Simulation summary

Sc on Hf's site next to Y on Zr's site in HfZrO4 (Pc) (an ordered alloy) was studied in HSE (remark: the host may rearrange around Sc_Hf–Y_Zr(+2); the host may rearrange around Sc_Hf–Y_Zr(+1)), where its (2+/+) CTL above the VBM equals 0.42 eV and its (2+/+) CTL below the CBM equals 5.16 eV.
An Asᵢ center in rhombohedral K₃Ag₃As₂ (No. 166) was studied in r²SCAN+rVV10 with HSE06 band edges, where its acceptor ionization energy (0/−) equals 1.17 eV and its (0/−) CTL below the CBM equals 0.47 eV.
A N_O center in rhombohedral LuBi(BO₃)₂ (No. 148) was studied in r²SCAN with HSE06 band edges (remark: further charges may be stable), where its (+/0) CTL above the VBM equals 0.82 eV, its donor ionization energy (+/0) equals 4.42 eV, its acceptor ionization energy (0/−) equals 1.65 eV and its (0/−) CTL below the CBM equals 3.60 eV.
Within r²SCAN with HSE06 band edges, a Ge_N center in monoclinic Ca₄GeN₄ (No. 14) (at (0.4, 0.52, 0.61) on a 4e lattice site) (remark: further charges may be stable) is found to have an acceptor ionization energy (0/−) of 1.83 eV and a (0/−) CTL below the CBM of 0.62 eV.